HfPd5 (Cmmm) (on the lattice of VPd5) was studied in HSE, where its frequency of the lowest Γ-point optical mode (negative values denote imaginary frequencies) equals 115.2 cm⁻¹. Within r2SCAN+U, Hg$_{2}$Co$_{2}$O$_{2}$(SO$_{4}$)$_{2}$·H$_{2}$O (Pbcm, no. 57) is found to have an effective mass of holes in the b direction of 30 m₀ and a hole mass parallel to the c-axis of 37 m₀. Hole-type charge carriers in Bi$_{14}$O$_{16}$(SeO$_{4}$)$_{5}$ (C2, no. 5) was studied in HSE (remark: The holes are so heavy that they may hop rather than move in bands, which the calculation assumes), where its Seebeck coefficient (1e+18 cm⁻³ doping, 600 K) equals 774 μV/K, its Seebeck coefficient (1e+19 cm⁻³ doping, 600 K) equals 576 μV/K, its Seebeck coefficient (1e+20 cm⁻³ doping, 600 K) equals 377 μV/K and its Seebeck coefficient (1e+21 cm⁻³ doping, 600 K) equals 180 μV/K. a film of AlN(11$\bar{2}$0) on IrF$_{3}$(01$\bar{1}$2) was studied in r2SCAN+rVV10 with HSE06 band edges, where its VBO (AlN − IrF$_{3}$) equals 0.04 eV and its CBO (AlN − IrF$_{3}$) equals 2.45 eV. CaMgSi (Pnma, no. 62) was studied in HSE06 + SOC, where its Seebeck tensor component S$_{bb}$ at 900 K without doping equals -148 μV/K. Within LDA, SnGe3Se3Te (Pm) is found to have a theoretical minimum direct band gap of 0.620 eV. Zr$_{4}$Ti$_{2}$C$_{3}$Sb$_{3}$ (C2/c, no. 15) was studied in r²SCAN, where its average volume per atom equals 17.0 Å³/atom. NaAlCrF6 (Imma) was studied in HSE, where its theoretical E$_{g}$ equals 3.92 eV. Within r²SCAN, Ce$_{2}$Ni$_{2}$In (P4/mbm, no. 127) is found to have a bulk elastic modulus of 90 GPa. Within r2SCAN+rVV10, Mg$_{2}$SnI$_{6}$ (C2/m, no. 12) is found to have a hole eff. mass (6° from bc-plane normal) of 0.65 m₀, an effective mass of holes in the b direction of 1.1 m₀ and a m$_{h}$* (6° from c) of 4.7 m₀. Within r2SCAN+rVV10, C11H12N4O3S (P-1) is found to have a number of electrons in occupied 2p states per C atom of 2.5, a centroid of the occupied C 2p PDOS (E$_{VBM}$ = 0) of -5.86 eV, a number of electrons in occupied 1s states per H atom of 0.6, a centroid of the occupied H 1s PDOS (E$_{VBM}$ = 0) of -6.84 eV, a number of electrons in occupied 2p states per O atom of 4.8 and a centroid of the occupied O 2p PDOS (E$_{VBM}$ = 0) of -4.09 eV. EuAl$_{3}$(BO$_{3}$)$_{4}$ (C2, no. 5) (absolute temperature 300 K) was studied in r²SCAN, where its 3rd-order/2nd-order force ratio in percent for thermal displacements with classical statistics equals 12, its percent 4-phonon contribution to τ⁻¹ of heat-carrying phonons equals 5 and its percentage of κ$_{lat}$ carried by phonon coherences equals 12. LaCuGaAl2 (Imm2) was studied in MACE-MPA-0 (machine-learned potential), where its frequency of the lowest Γ-point optical mode (negative values denote imaginary frequencies) equals 83.40 cm⁻¹. Hole-type charge carriers in Cu$_{3}$NbTe$_{3}$Se (R3m, no. 160) was studied in HSE06 + SOC, where its Seebeck coefficient (1e+18 cm⁻³ doping, 300 K) equals 380 μV/K, its Seebeck coefficient (1e+19 cm⁻³ doping, 300 K) equals 191 μV/K, its Seebeck coefficient (1e+20 cm⁻³ doping, 300 K) equals 60 μV/K and its Seebeck coefficient (1e+21 cm⁻³ doping, 300 K) equals 38 μV/K. amorphous Si55Al27B11Ti7 oxide was studied in r2SCAN+rVV10 (remark: a learned potential made the glass; the cells have voids), where its c$_{v}$ (harmonic, 500 K) equals 0.985 J/(g K) and its c$_{v}$ (harmonic, 600 K) equals 1.05 J/(g K). Fe(TeO$_{3}$)F (P2$_{1}$/c, no. 14) was studied in r2SCAN+U, where its closest Te–O contact distance equals 1.88 angstrom, its closest Fe–O contact distance equals 1.94 angstrom and its closest Fe–F contact distance equals 1.99 angstrom. Within r²SCAN, Ni$_{4}$Zn$_{3}$In (R$\bar{3}$m, no. 166) is found to have a 450 nm reflectance of 32 %, a 550 nm reflectance of 52 %, a 633 nm reflectance of 58 % and a 650 nm reflectance of 58 %. Within r²SCAN, LaAu$_{2}$ (P6/mmm, no. 191) is found to have a PDOS(E$_{F}$) of lanthanum 5d orbitals per eV per atom of La of 1.20, a PDOS(E$_{F}$) of lanthanum 4f orbitals per eV per atom of La of 0.16 and a PDOS(E$_{F}$) of gold 5d orbitals per eV per atom of Au of 0.057. WNbC$_{2}$ (Pmm2, no. 25) was studied in GGA-PBEsol (remark: without LO-TO splitting), where its maximum zone-center phonon frequency (no LO-TO splitting) equals 647 cm⁻¹. Within r2SCAN+U, CdMoO2(PO4) (P2_1/c, #14) is found to have a hull distance of 0.0 meV per atom and a density ρ of 4.81 g/cm³. Within r2SCAN+rVV10, In3Te (Imma) is found to have a lightness in the CIE L*a*b* color space of 85, a CIELAB red-green coordinate a* of -1, a CIELAB b* of -2 and a CIELAB chroma of 3. Ca8ZnIn2 (C2/m) was studied in r²SCAN, where its ω$_{p}$ equals 1.62 eV, its rms Fermi velocity ⟨v_F²⟩^(1/2) equals 3.04 ×10⁵ m/s, its figure of merit ρ$_{0λ}$ equals 63.0 ×10⁻¹⁶ Ω m², its minimum plasma frequency equals 1.34 eV, its maximum plasma frequency equals 1.92 eV and its figure of merit ρλ along the optimal transport axis equals 49.0 ×10⁻¹⁶ Ω m². Within r²SCAN, Ba2AuScO4 (P4/mmm) is found to have an rms thermal displacement of O atoms parallel to c at 298 K of 0.097 angstrom and an rms thermal displacement of O atoms normal to the c axis at 298 K of 0.112 angstrom. Within r2SCAN+rVV10, BaAlBi$_{2}$ (Cmcm, no. 63) is found to have an occupied Bi 6p band centre relative to E$_{F}$ of -2.58 eV. Within r²SCAN, ordered Hf$_{0.875}$Zr$_{0.125}$O$_{2}$ (P1, no. 1) (absolute temperature 300 K) is found to have a κ$_{lat}$ (a axis) of 9.4 W/m-K, a lattice thermal conductivity along [010] of 9.2 W/m-K and a lattice thermal conductivity along the c axis of 8.3 W/m-K. Within r²SCAN, MoCrB$_{2}$ (I$\bar{4}$m2, no. 119) is found to have a V$_{zz}$(Mo) of 1.69 ×10²¹ V/m², a quadrupole asymmetry parameter for molybdenum of 0.95, an abs(C$_{Q}$) for Mo of 0.900 MHz, a highest Mo NQR frequency of 0.240 MHz, a V$_{zz}$(Cr) of -2.65 ×10²¹ V/m² and a quadrupole asymmetry parameter for chromium of 0.50. Within r²SCAN, Zr$_{2}$NbGe$_{2}$ (P4/mbm, no. 127) is found to have an ε$_{1}$ at 633 nm of 3.6 and an imaginary part of the dielectric constant at a wavelength of 633 nm of 17. Within r²SCAN, SnSbF5 (Cc) is found to have a single-crystal elastic constant C11 of 38.9 GPa, a single-crystal elastic constant C12 of 4.7 GPa, a single-crystal elastic constant C13 of 12.3 GPa, a single-crystal elastic constant C22 of 25.8 GPa, a single-crystal elastic constant C23 of 8.0 GPa and a single-crystal elastic constant C33 of 34.2 GPa. LaCuO$_{3}$ (R$\bar{3}$c, no. 167) was studied in r²SCAN, where its E$_{form}$ equals -2.27 eV/atom. Within HSE, Y$_{3}$Ti$_{4}$O$_{12}$ (Pnma, no. 62) is found to have a theoretical minimum direct energy gap of 1.59 eV. In the lab, GaN (P63mc) shows a defect level below the conduction band of 30 meV (for Ge, donor, Ga site, optical studies). Ge$_{\mathrm{Ga}}$ in wurtzite GaN (P6$_{3}$mc, no. 186) was studied in r2SCAN with HSE06 band edges (remark: further charges may be stable), where its (+/0) defect level above the top of the valence band equals 3.17 eV and its (+/0) defect level below the bottom of the conduction band equals 0.03 eV. Within r2SCAN+U shifted to the HSE06 gap, Fr$_{2}$TlCrF$_{6}$ (Fm$\bar{3}$m, no. 225) is found to have a direct absorption edge (α = 10 μm⁻¹) of 6.60 eV, a direct contribution to the absorption coefficient at 589 nm of 0.00 per μm and an ideal solar cell efficiency η (thickness L = 0.5 μm, direct absorption) of 0.0 %.